DFT results

r²SCAN with the coupling to phonons gives KRhAs (P4/nmm) a Sommerfeld coefficient γ in r2SCAN, with any correction for spin-orbit coupling of 5.60 mJ/(mol K²). r²SCAN with the coupling to phonons predicts that Ag1 Ba1 Ge1 (#44) has a Sommerfeld coefficient γ in r2SCAN, with any correction for spin-orbit coupling of 1.46 mJ/(mol K²). Eliashberg theory (on r²SCAN's linear response, with PBEsol's spin-orbit correction) gives C1 Cd2 Th3 (#65) a Sommerfeld coefficient γ in r2SCAN, with any correction for spin-orbit coupling of 12.03 mJ/(mol K²), a superconducting temperature by anisotropic Eliashberg theory in r2SCAN, with any correction for spin-orbit coupling of 1.1 K, an electron-phonon coupling λ of 0.56, a superconducting temperature by isotropic Eliashberg theory of 1.1 K, a spread of the superconducting gap over the Fermi surface in r2SCAN, with any correction for spin-orbit coupling of 46 % and a London penetration depth without defects in r2SCAN, with any correction for spin-orbit coupling of 77 nm. Eliashberg theory (on r²SCAN's linear response, with PBEsol's spin-orbit correction) predicts that Sc3 Se2 Te2 (#12) has a Sommerfeld coefficient γ in r2SCAN, with any correction for spin-orbit coupling of 6.68 mJ/(mol K²), a superconducting temperature by anisotropic Eliashberg theory in r2SCAN, with any correction for spin-orbit coupling of 0.0 K, an electron-phonon coupling λ of 0.23, a superconducting temperature by isotropic Eliashberg theory of 0.0 K, a product of λ and the phonons' mean square energy in r2SCAN, with any correction for spin-orbit coupling of 91 meV² and a logarithmic mean energy of the phonons that couple in r2SCAN, with any correction for spin-orbit coupling of 17.0 meV. r²SCAN with the coupling to phonons gives Al1 B2 Ru3 (#25) (spin-orbit: if heavy) a Sommerfeld coefficient γ in r2SCAN, with any correction for spin-orbit coupling of 4.99 mJ/(mol K²). r²SCAN with the coupling to phonons predicts that ZrNb2C3 (Immm) has a Sommerfeld coefficient γ in r2SCAN, with any correction for spin-orbit coupling of 7.46 mJ/(mol K²). r²SCAN with the coupling to phonons gives Al3 N7 Ti4 (#156) (spin-orbit: if heavy) a Sommerfeld coefficient γ in r2SCAN, with any correction for spin-orbit coupling of 19.45 mJ/(mol K²). Eliashberg theory (on r²SCAN's linear response, with PBEsol's spin-orbit correction) gives Au2 Na2 Sn1 (#15) a Sommerfeld coefficient γ in r2SCAN, with any correction for spin-orbit coupling of 5.26 mJ/(mol K²), a superconducting temperature by anisotropic Eliashberg theory in r2SCAN, with any correction for spin-orbit coupling of 0.5 K, an electron-phonon coupling λ of 0.54, a superconducting temperature by isotropic Eliashberg theory of 0.5 K, a London penetration depth without defects in r2SCAN, with any correction for spin-orbit coupling of 63 nm and a coherence length without defects in r2SCAN, with any correction for spin-orbit coupling of 1232 nm. r²SCAN with the coupling to phonons predicts that O1 Ti3 Zn1 (#63) has a Sommerfeld coefficient γ in r2SCAN, with any correction for spin-orbit coupling of 9.95 mJ/(mol K²). Eliashberg theory (on r²SCAN's linear response, with PBEsol's spin-orbit correction) predicts that Ru3 W1 (#194) has a Sommerfeld coefficient γ in r2SCAN, with any correction for spin-orbit coupling of 20.18 mJ/(mol K²), a superconducting temperature by anisotropic Eliashberg theory in r2SCAN, with any correction for spin-orbit coupling of 10.0 K, an electron-phonon coupling λ of 0.88, a superconducting temperature by isotropic Eliashberg theory of 9.4 K, a spread of the superconducting gap over the Fermi surface in r2SCAN, with any correction for spin-orbit coupling of 41 % and a London penetration depth without defects in r2SCAN, with any correction for spin-orbit coupling of 51 nm. Eliashberg theory (on r²SCAN's linear response, with PBEsol's spin-orbit correction) gives As1 Sc5 Te5 (#12) a Sommerfeld coefficient γ in r2SCAN, with any correction for spin-orbit coupling of 13.72 mJ/(mol K²), a superconducting temperature by anisotropic Eliashberg theory in r2SCAN, with any correction for spin-orbit coupling of 0.0 K, an electron-phonon coupling λ in r2SCAN, with any correction for spin-orbit coupling of 0.24, a superconducting temperature by isotropic Eliashberg theory in r2SCAN, with any correction for spin-orbit coupling of 0.0 K, a product of λ and the phonons' mean square energy of 88.8 meV² and a logarithmic mean energy of the phonons that couple in r2SCAN, with any correction for spin-orbit coupling of 15.8 meV. r²SCAN with the coupling to phonons predicts that C6 Na1 (#160) (spin-orbit: if heavy) has a Sommerfeld coefficient γ in r2SCAN, with any correction for spin-orbit coupling of 8.15 mJ/(mol K²). r²SCAN with the coupling to phonons predicts that Sc8O5N (P4/mmm) (spin-orbit: if heavy) has a Sommerfeld coefficient γ in r2SCAN, with any correction for spin-orbit coupling of 32.24 mJ/(mol K²). r²SCAN with the coupling to phonons gives C3 Ti2 V1 (#71) a Sommerfeld coefficient γ in r2SCAN, with any correction for spin-orbit coupling of 7.43 mJ/(mol K²). r²SCAN with the coupling to phonons gives Be1 Ni3 Sc2 (#194) a Sommerfeld coefficient γ in r2SCAN, with any correction for spin-orbit coupling of 10.66 mJ/(mol K²). r²SCAN with the coupling to phonons predicts that Ba3 Ga1 Zn1 (#63) has a Sommerfeld coefficient γ in r2SCAN, with any correction for spin-orbit coupling of 9.73 mJ/(mol K²). r²SCAN with the coupling to phonons gives Rh1 Si1 Y2 (#38) a Sommerfeld coefficient γ in r2SCAN, with any correction for spin-orbit coupling of 7.80 mJ/(mol K²). r²SCAN with the coupling to phonons gives Mo4BP3 (P63/mmc) (spin-orbit: if heavy) a Sommerfeld coefficient γ in r2SCAN, with any correction for spin-orbit coupling of 12.02 mJ/(mol K²). r²SCAN with the coupling to phonons predicts that Cu2 Si3 Y2 (#63) (spin-orbit: if heavy) has a Sommerfeld coefficient γ in r2SCAN, with any correction for spin-orbit coupling of 7.46 mJ/(mol K²). r²SCAN with the coupling to phonons gives H3 Li2 Pd1 (#12) (spin-orbit: if heavy) a Sommerfeld coefficient γ in r2SCAN, with any correction for spin-orbit coupling of 1.10 mJ/(mol K²). r²SCAN with the coupling to phonons gives Al2 Ni1 (#225) (spin-orbit: if heavy) a Sommerfeld coefficient γ in r2SCAN, with any correction for spin-orbit coupling of 3.91 mJ/(mol K²). r²SCAN with the coupling to phonons gives lanthanum dodecaboride (LaB12) (#225) (spin-orbit: if heavy) a Sommerfeld coefficient γ in r2SCAN, with any correction for spin-orbit coupling of 4.72 mJ/(mol K²).